When MoSSe (P3m1) is calculated with GFN1-xTB (tight binding) (remark: doubtful: it relaxed to a cell whose proportions differ from the given one's by over 8%), the unit cell volume is 228.1 Å³, the number of formula units Z is 4 and the volume per atom is 19.01 Å³.